Simulation summary

- YSc3In2N6 (P3m1, #156), +3% (10-10) biaxial strain: PET-OMat-S (machine-learned potential) wavenumber of the lowest-lying optical phonon at the Brillouin zone centre (negative if imaginary) 56.50 cm^-1
- spinel Ni2GeO4: DFT-r2SCAN wavenumber of the lowest-lying optical phonon at the Brillouin zone centre (negative if imaginary) 167.7 cm^-1
- BaCu2GeSe4 (I222, #23), -1.5% (001) biaxial strain: DFT-PBEsol wavenumber of the lowest-lying optical phonon at the Brillouin zone centre (negative if imaginary) -35.74 cm^-1
- 15R-SiC (R3m, #160), +1.6% (11-20) biaxial strain: DFT-HSE06 wavenumber of the lowest-lying optical phonon at the Brillouin zone centre (negative if imaginary) 167.7 cm^-1